crystal & symmetry & case & method & remark & result \\
\hline
Pd$_4$Au$_3$Zn & I4/mmm, #139 & - & r2SCAN & - & unscreened plasma frequency 5.22 eV; square root of the mean-square Fermi velocity 5.71 ×10⁵ m/s; ρλ 12.4 ×10⁻¹⁶ Ω m²; minimum plasma frequency 5.03 eV; highest plasma frequency ω$_p$ in any direction 5.32 eV; resistivity × MFP along the best axis 11.8 ×10⁻¹⁶ Ω m² \\
Mn$_2$UPuO$_8$ & Cmmm, #65 & - & HSE06 & - & calculated bandgap E$_g$ for a single spin orientation 3.99 eV \\
AgP$_2$ (silver diphosphide) & P2$_1$/c, #14 & negative charge carriers (e⁻) & HSE06+SOC & - & thermopower at 600 K for a doping level of 1e+18 cm⁻³ -557 μV K⁻¹; thermopower at 600 K for a doping level of 1e+19 cm⁻³ -362 μV K⁻¹; thermopower at 600 K for a doping level of 1e+20 cm⁻³ -193 μV K⁻¹; thermopower at 600 K for a doping level of 1e+21 cm⁻³ -105 μV K⁻¹ \\
Ca2MnPt3 & R-3m & - & r2SCAN & - & unscreened plasma frequency 3.31 eV; square root of the mean-square Fermi velocity 4.33 ×10⁵ m/s; ρλ 21.2 ×10⁻¹⁶ Ω m²; minimum plasma frequency 2.49 eV; highest plasma frequency ω$_p$ in any direction 3.65 eV; resistivity × MFP along the best axis 17.8 ×10⁻¹⁶ Ω m² \\
a-Se-As-Sb (33 at.% As and 26 at.% Sb, balance Se) & - & - & r2SCAN+rVV10 & a learned potential made the glass & average Born effective charge of As 0.25 e; average Born effective charge of Sb 2.86 e; average Born effective charge of Se -2.02 e \\
ScAl$_2$F$_9$(10-10) surface & P-3m1, #164 & - & r2SCAN & may be polar & surface energy γ 2.47 J/m² \\
elpasolite K$_2$NaYF$_6$ & - & negative charge carriers (e⁻) & r2SCAN+SOC & - & thermopower at 600 K for a doping level of 1e+18 cm⁻³ -509 μV K⁻¹; thermopower at 600 K for a doping level of 1e+19 cm⁻³ -313 μV K⁻¹; thermopower at 600 K for a doping level of 1e+20 cm⁻³ -135 μV K⁻¹ \\
C2H2N4O12 & P21/c & - & r2SCAN+rVV10 & - & electron DOS mass m$_{de}$ 7.9 m0; conduction-band effective DOS at room temperature 5.6e+20 per cm³; energy difference between the first and second conduction bands 0.00 eV; m$_h$* 5.7 m0; density of states effective mass of holes 4.6 m0; effective DOS N$_v$ (T = 300 K) 2.5e+20 per cm³ \\
Li$_2$B$_6$O$_9$F$_2$ & Cc, #9 & Be$_\text{B}$ center, 4a position with (x, y, z) = (0.04, 0.37, 0.6) & r2SCAN with HSE06 band edges & further charges may be stable & (0/−1) acceptor level above the valence band 3.09 eV; (0/−1) acceptor level below the conduction band 5.03 eV \\
LaYPSe & R3m, #160 & - & r2SCAN+rVV10 & - & La 5d PDOS at E$_F$ (states/eV/La atom) 0.62; La 4f PDOS at E$_F$ (states/eV/La atom) 0.10; Y 4d PDOS at E$_F$ (states/eV/Y atom) 0.51; P 3p PDOS at E$_F$ (states/eV/P atom) 0.067; Se 4p PDOS at E$_F$ (states/eV/Se atom) 0.070 \\
TaSe2F & Imma & - & SevenNet-0 (machine-learned potential) & - & lowest zone-centre optic mode frequency (negative when imaginary) -120.8 1/cm \\
Zr$_3$NiRhIrAl$_3$ & P-6, #174 & - & r2SCAN & - & Zr 4d PDOS at E$_F$ (states/eV/Zr atom) 0.52; Ni 3d PDOS at E$_F$ (states/eV/Ni atom) 0.33; Rh 4d PDOS at E$_F$ (states/eV/Rh atom) 0.38; Ir 5d PDOS at E$_F$ (states/eV/Ir atom) 0.39; Al 3p PDOS at E$_F$ (states/eV/Al atom) 0.33 \\